At the PBEsol level, Ra2SrWO6 in C2/m, No. 12 shows an elastic-constant Debye temperature TD of 226.6 K.
At the PET-OMAD-S (machine-learned potential) level, Nb6W in C2/m, No. 12 shows an elastic-constant Debye temperature TD of 230.4 K.
At the PBEsol level, Hf6Nb2WIn3 in Cmmm, No. 65 shows an elastic-constant Debye temperature TD of 265.2 K.
According to HSE06, CdScS2 in R-3m, No. 166 has an elastic-constant Debye temperature TD of 241.0 K.
At the r²SCAN level, Pt2AgB in P-3m1 shows an elastic-constant Debye temperature TD of 213.4 K.
According to PBEsol, MgRuIrGe in F-43m, No. 216 has an elastic-constant Debye temperature TD of 396.8 K.
According to GFN1-xTB (tight binding), Al6P5As in C222, No. 21 has an elastic-constant Debye temperature TD of 454.0 K.
At the PBEsol level, ordered CdSn0.5Si0.5As2 in I-4, No. 82 shows an elastic-constant Debye temperature TD of 252.6 K.
According to PBEsol, Ba4AsTe2I in I4/mmm, No. 139 (lattice fixed to that of Ba4SbTe2I) has an elastic-constant Debye temperature TD of 168.3 K.
At the PBEsol level, Cd3SbBr3 in Pm, No. 6 (lattice fixed to that of Cd3SbI3) shows an elastic-constant Debye temperature TD of 120.1 K.
According to PET-OMat-S (machine-learned potential), ordered AlP0.6As0.4 in Cm, No. 8 has an elastic-constant Debye temperature TD of 461.2 K.
At the r²SCAN level, Sr2AgCuS4 in C2/m, No. 12 shows an elastic-constant Debye temperature TD of 244.4 K.
At the PET-OMat-S (machine-learned potential) level, CrPt2In in P4/mmm shows an elastic-constant Debye temperature TD of 277.2 K.
At the PBEsol level, ordered InAs0.25Sb0.75 in C2/m, No. 12 shows an elastic-constant Debye temperature TD of 182.9 K.
According to SevenNet-l3i5 (machine-learned potential), Mg2Al in Pnma, No. 62 has an elastic-constant Debye temperature TD of 291.0 K.
At the MACE-MPA-0+D3(BJ) (machine-learned potential) level, Ca2Li2HfSe5 in C2/m, No. 12 shows an elastic-constant Debye temperature TD of 283.2 K.
At the SOGGA level, In2S3 in P21/m, No. 11 shows an elastic-constant Debye temperature TD of 219.4 K.
At the PBEsol level, ZnLaPtAu in R3m shows an elastic-constant Debye temperature TD of 207.9 K.
According to PBEsol, MgYScHfO6 in R3, No. 146 has an elastic-constant Debye temperature TD of 504.9 K.
At the SevenNet-0 (machine-learned potential) level, Sn4Ge4SeSTe6 in P-1 shows an elastic-constant Debye temperature TD of 222.1 K.
According to PBEsol, TiTaNbAl9 in Fmm2, No. 42 has an elastic-constant Debye temperature TD of 599.2 K.
According to PBEsol, VIr2Rh in P4/mmm, No. 123 has an elastic-constant Debye temperature TD of 502.4 K.
At the PBEsol level, TaCu5 in C2/m, No. 12 shows an elastic-constant Debye temperature TD of 318.6 K.
According to PBEsol, BaCaCuAl in R3m, No. 160 has an elastic-constant Debye temperature TD of 155.5 K.
According to r²SCAN, In4Ga2N3As3 in P-4m2, No. 115 has an elastic-constant Debye temperature TD of 292.5 K.
At the r²SCAN level, ZrPtAu7 in Imm2 shows an elastic-constant Debye temperature TD of 133.2 K.
At the r²SCAN level, Sn2SeSO10 in C2, No. 5 shows an elastic-constant Debye temperature TD of 364.2 K.
According to PBEsol, Cd2MgS2Te in Imm2, No. 44 has an elastic-constant Debye temperature TD of 204.9 K.
According to PBEsol, SrMgPt2Ga4 in Amm2 has an elastic-constant Debye temperature TD of 256.0 K.
At the PBEsol level, RbHgF2Br in P21/m, No. 11 shows an elastic-constant Debye temperature TD of 111.7 K.
At the HSE06 level, Mo2Zn in P-3m1 shows an elastic-constant Debye temperature TD of 399.9 K.
According to MACE-MPA-0 (machine-learned potential), ordered Ba0.75Sr0.25O in Amm2, No. 38 has an elastic-constant Debye temperature TD of 192.6 K.